Be2Zn3Se3Te2 (space group R3m), at 1 GPa by SOGGA -> average electron effective mass 0.13 m₀
LuGaTe3 (space group #36) by BEEF-vdW -> average electron effective mass 0.30 m₀
ZnInAlSeTe3 (space group #1) by vdW-DF2 -> average electron effective mass 0.11 m₀
C14H8N4S6 (space group #2) by r²SCAN+rVV10 -> average electron effective mass 4.60 m₀
LiCuZnSnS2Se2 (space group #1) by TASK -> average electron effective mass 0.26 m₀
Ca3Al2N4 (space group Pnnm) by r2SCAN -> average electron effective mass 0.40 m₀
ZnTiCl6 (space group #148) by r2SCAN -> average electron effective mass 1.63 m₀
ZrSn2S5Se (space group #8), 2D slab, 1L by rVV10 -> average electron effective mass 0.74 m₀
β-Li3TaO4, at 2.5 GPa by PBEsol -> average electron effective mass 1.45 m₀
In2TeS4 (space group #87) by r²SCAN+rVV10, without spin-orbit coupling, over all directions -> average electron effective mass 0.33 m₀
C16H22Br6F2N2Sn (space group #2) by HSE06+D3 -> average electron effective mass 2.33 m₀
Zn4TeSSe2 (space group Cm) by PBEsol -> average electron effective mass 0.11 m₀
NbReSe4 (space group #6) by rVV10 -> average electron effective mass 0.67 m₀
Rb3Br2Cl (space group #71) by r²SCAN+rVV10 -> average electron effective mass 0.40 m₀
La2AuInSe5 (space group #36) by r²SCAN+rVV10 -> average electron effective mass 0.31 m₀
α-PbBiVO5 by r2SCAN -> average electron effective mass 4.20 m₀